| formula | symmetry | theory | result |
|---|---|---|---|
| GaNi2Ti3 | P4/mmm, #123 | DFT-r2SCAN | conventional cell volume (Z = 1) 84.71 Å³; volume per atom 14.12 Å³ |
| β-tantalum hemihydride | - | DFT-r2SCAN | conventional cell volume 77.34 Å³; number of atoms in the cell 6 |
| Ti2GeSi3 | C2, #5 | DFT-r2SCAN | conventional cell volume 173.1 Å³; number of formula units Z 2 |
| Hf4Ge5Se5 | I4/mmm, #139 | r²SCAN+rVV10 | conventional cell volume (Z = 2) 542.9 Å³ |
| Zr2W2S7Se | P3m1, #156 | rVV10 | conventional cell volume 251.5 Å³; number of formula units Z 1 |
| GaCdCuS3 | P-4, #81 | DFT-r2SCAN | conventional cell volume (24 atoms) 495.8 Å³; volume per atom 20.66 Å³ |
| SnGaPt4 | P4/mmm, #123 | MACE-MPA-0 (machine-learned potential) | conventional cell volume (6 atoms) 109.9 Å³ |
| GaInW2O8 | Imm2, #44 | HSE12 | conventional cell volume 268.1 Å³; number of formula units Z 2; volume per atom 11.17 Å³ |